Calculations on In5Sb [C2/m, monoclinic] with a learned potential, harmonic, at constant volume, on a structure that the potential relaxed and DFT didn't yield a harmonic phonon heat capacity at 298 K calculated with a machine-learned potential of 147.6 J/(mol K).
Calculations on NiSb2 [Pa-3] with a learned potential, harmonic, at constant volume, on a structure that the potential relaxed and DFT didn't yield a harmonic phonon heat capacity at 298 K calculated with a machine-learned potential of 71.1 J/(mol K).
Calculations on RbGd3O4F2 [P21/m, monoclinic] with a learned potential, harmonic, at constant volume, on a structure that the potential relaxed and DFT didn't yield a harmonic phonon heat capacity at 298 K calculated with a machine-learned potential of 214 J/(mol K).
With PET-MAD, harmonic, at constant volume, on a structure that the potential relaxed and DFT didn't, we obtain for ThPaPt2 [P21/c, monoclinic] a harmonic phonon heat capacity at 298 K calculated with a machine-learned potential of 98.0 J/(mol K).
Calculations on BaVO3F [Pnma, orthorhombic] with a learned potential, harmonic, at constant volume, on a structure that the potential relaxed and DFT didn't yield a harmonic phonon heat capacity at 298 K calculated with a machine-learned potential of 116.4 J/(mol K).
Calculations on KAu3S2 [P-3m1, trigonal] (element: K) with a learned potential, harmonic, at constant volume, on a structure that the potential relaxed and DFT didn't yield a harmonic phonon heat capacity at 298 K calculated with a machine-learned potential of 140.4 J/(mol K).
Calculations on BaNbO2N [P4/nmm, tetragonal] with a learned potential, harmonic, at constant volume, on a structure that the potential relaxed and DFT didn't yield a harmonic phonon heat capacity at 298 K calculated with a machine-learned potential of 99.5 J/(mol K).
With a learned potential, harmonic, at constant volume, on a structure that the potential relaxed and DFT didn't, we obtain for Rb2LiGaF6 [Fm-3m, cubic] a harmonic phonon heat capacity at 298 K calculated with a machine-learned potential of 218 J/(mol K).